Computed values

formula; method; remark; calculated optical gap E_opt from Tauc extrapolation [eV]; n (λ = 633 nm)
a-SiYAlOxNy (Si:Y:Al = 81:14:5, O:N = 44:56); r²SCAN with HSE06's shift; a learned potential made the glass; 4.653; 1.880